DFT results

According to r²SCAN, ScMg2Zn in Pmma has a mass per unit volume of 3.26 g/cm3, an energy relative to the most stable decomposition products of 54 meV atom⁻¹, a cohesive energy of 2.38 eV/atom and an electronic density of states at the Fermi level N(E_F) of 0.61 per eV per atom. According to r²SCAN, Al5Co in Pmmm, no. 47 has a mass per unit volume of 3.763 g/cm3, a mean nearest-neighbor separation of 2.606 Å, a cell parameter a of 2.775 Å, a cell parameter along the b axis of 3.712 Å, a c lattice constant of 8.305 Å and an avg. NN distance at the Co site (12 neighbors) of 2.655 Å. At the r2SCAN+rVV10 level, stannite ZnCu2GeS4 in I-42m, no. 121 shows a mass per unit volume of 4.46 g/cm3, an energy relative to the most stable decomposition products of -2 meV atom⁻¹ and a cohesive energy of 3.84 eV/atom. Experimentally, it has a density of 4.354 g/cm³ (stannite, 300 K, X-ray). At the r²SCAN level, Mo3Ti6CsC6O6 in P-62m, no. 189 shows a mass per unit volume of 5.06 g/cm3, an energy relative to the most stable decomposition products of 24 meV atom⁻¹, a cohesive energy of 6.67 eV/atom and an electronic density of states at the Fermi level N(E_F) of 0.30 per eV per atom. At the r2SCAN+U+rVV10 level, BiNi3O6 in Pc shows a mass per unit volume of 7.69 g/cm3, an energy relative to the most stable decomposition products of 42 meV atom⁻¹ and an electronic density of states at the Fermi level N(E_F) of 0.19 per eV per atom. According to r²SCAN, SnZrLi6 in Amm2, no. 38 has a mass per unit volume of 2.639 g/cm3, a mean nearest-neighbor separation of 2.898 Å, a cell parameter a of 4.807 Å, a cell parameter along the b axis of 5.841 Å, a c lattice constant of 11.28 Å and an avg. NN distance at the Li site (12 neighbors) of 3.051 Å. According to r²SCAN, Sc4FeRh in C2/c has a mass per unit volume of 4.70 g/cm3. At the r2SCAN+rVV10 level, SnAc3Se2 in C2/c, no. 15 shows a mass per unit volume of 7.73 g/cm3, an energy relative to the most stable decomposition products of -8 meV atom⁻¹, a cohesive energy of 5.18 eV/atom and an electronic density of states at the Fermi level N(E_F) of 0.32 per eV per atom. At the r²SCAN level, Zn3Sr3Ba in R-3m, no. 166 shows a mass per unit volume of 3.50 g/cm3. At the r²SCAN level, Zr3GdN4 in Pm-3m, no. 221 shows a mass per unit volume of 7.92 g/cm3, an energy relative to the most stable decomposition products of 79 meV atom⁻¹, a cohesive energy of 6.88 eV/atom and an electronic density of states at the Fermi level N(E_F) of 0.29 per eV per atom. According to r2SCANh, TlAg47S24 in P2/m has a mass per unit volume of 6.73 g/cm3 and an energy relative to the most stable decomposition products of 9 meV atom⁻¹. At the r²SCAN level, TiAlN2 in R-3m, no. 166 shows a mass per unit volume of 4.79 g/cm3, an energy relative to the most stable decomposition products of 216 meV atom⁻¹, a cohesive energy of 6.03 eV/atom and an electronic density of states at the Fermi level N(E_F) of 0.32 per eV per atom.